Calculated properties

Q: What does HSE06 give for the (Al_Zn–H_i) defect complex in IGZO [#10] (alloy with ordered site occupancy)?
A: The E_bind for Al_Zn⁺¹ + H_i⁺¹ -> (Al_Zn-H_i)⁺² (energy cost of separating the pair) is -0.48 eV.

Q: What does HSE06 give for the (Sc_Hf–Zr_Hf) defect complex in hafnium oxide [#29] (remark: the host may rearrange around Sc_Hf(+1))?
A: The E_bind for Fermi level at the host's own trapped hole's level (energy cost of separating the pair) is -0.04 eV.

Q: What does HSE06 give for the (Ga_Hf–La_Hf) defect complex in HZO [#7] (alloy with ordered site occupancy) (remark: the host may rearrange around Ga_Hf–La_Hf(+1); a lower state of Ga_Hf–La_Hf(+1) may be missing; the host may rearrange around Ga_Hf(+1); the host may rearrange around La_Hf(+2))?
A: The E_bind for Fermi level at the host's own trapped hole's level (energy cost of separating the pair) is 1.34 eV.